Within r²SCAN, orthorhombic HfSc₄As₅ (Immm) is found to have a formation energy of -1.52 eV per atom.

Within SevenNet-l3i5 (machine-learned potential), orthorhombic HfK₂H₄F₂ (Amm2) is found to have an elastic Debye temperature of 284.1 K.

Within r²SCAN+rVV10, monoclinic Ca₃P (P2₁/m) is found to have a resistivity times mean free path along worst axis of 102 ×10⁻¹⁶ Ω m².

Sn4BN3 (Pm-3m) was studied in AM05, where its lowest optical phonon at the zone centre (negative if imaginary) equals 66.27 cm⁻¹.

trigonal Bi₂Mg₂Ba (P3̄m1) (temperature: 900, bands: hse06, carriers: holes, doping: 19) was studied in AMSET without the carriers' screening of phonons (r²SCAN's bands fitted to HSE06's, with spin-orbit coupling), where its Seebeck coefficient with 10¹⁹ holes per cm³ at 900 K by AMSET equals 318 μV/K, its peak power factor with holes at 900 K by AMSET equals 14.7 μW/(cm K²), its peak power factor with holes at 900 K by AMSET along the best axis equals 15.5 μW/(cm K²), its ratio of the best axis's peak power factor with holes at 900 K by AMSET to the worst axis's at that doping equals 1.1 and its peak figure of merit with holes at 900 K for an assumed lattice equals 0.76.

Within PET-OMat-S (machine-learned potential), tetragonal CdMgLa₂ (P4/mmm) is found to have a bulk modulus of 37 GPa.

Within r²SCAN, orthorhombic Ti₅Bi₄Ca₂O₁₈ (Aea2) is found to have an energy above hull of 3 meV/atom, a cohesive energy of 5.72 eV/atom, a density of 6.68 g/cm³ and a formation energy with spin-orbit coupling of -2.622 eV/atom.

orthorhombic Hf₂ScN₃ (Immm) was studied in r²SCAN, where its shear modulus equals 185 GPa and its Young's modulus equals 449 GPa.

tetragonal Au₃CoSc₄ (P4/mmm) was studied in r²SCAN+SOC, where its orbital moments (spins along c, Co) equals 0.048 μB and its orbital moments (spins along a, Co) equals 0.054 μB.

Within PBEsol, tetragonal Sn₂NiPd (P4/mmm) is found to have a density of states within about 0.2 eV of the Fermi level of 0.516 states/eV per atom, a mean Fermi velocity of 6.272 10⁵ m/s, a shear modulus (Hill average) of 9.75 GPa, a Young's modulus (Hill average) of 28.48 GPa, an elastic constant C11 of 146.1 GPa and an elastic constant C12 of 106.4 GPa.

an a-Sr₀.₆Nd₀.₄O₁.₂ gate dielectric on 4H-SiC was studied in r²SCAN with hybrid band edges (remark: a learned potential made the glass; 4f levels left out), where its hole barrier equals 1.955 eV.

Within r²SCAN, tetragonal Pd₅ScB (P4/mmm) is found to have a nearest neighbours (Pd–B) of 2.32 Å and a nearest neighbours (Sc–Pd) of 2.70 Å.

Within HSE12s, rhombohedral LiLaSTe (R3̄m) (+1.5% equibiaxial strain in (101̄0), other strain components zero) is found to have a computed smallest direct gap of 3.246 eV, an energy relative to the unstrained cell of 3.732 meV/atom and a mean in-plane stress, positive in tension of 1.393 GPa.

TiTa3O6 (R-3) was studied in r²SCAN+U, where its energy above hull equals 10 meV/atom, its density equals 8.75 g/cm³ and its formation energy with spin-orbit coupling equals -2.832 eV/atom.

Within r²SCAN with HSE06 band edges, a zirconium-on-yttrium substitution in monoclinic YSeO₃F (P2₁/m) (in the growth limit that most favours this defect) is found to have a formation energy with Fermi level in mid gap of 1.18 eV.

Within r²SCAN, Y6As5 (C2/m) is found to have a bulk modulus of 71 GPa.